DFT results

Q: What does ensemble Monte Carlo (on r2SCAN's valleys corrected by HSE06, with an input set by hand) give for chalcopyrite MgGeAs2 (bands: hse06, direction: fastest, kelvin: 300, field: 100, length: 50, screening: 0.002) (remark: with an input chosen by hand)?
A: The average electron velocity over the first 50 nm at 100 kV/cm is 1.11 10⁷ cm/s and the electron mobility parallel to the electric field (Monte Carlo) is 17000 cm²/Vs.